Simulation summary

Ga2PN in P-4m2; PET-MAD-S 1.6 (machine-learned potential); energy of mixing from GaP and GaN in the F-43m structure 247.8 meV/atom